crystal	space group	method	specific heat at constant volume at 298 K [J g⁻¹ K⁻¹]
Cd₃ZnS₄	P-43m	DFT-r2SCAN	0.347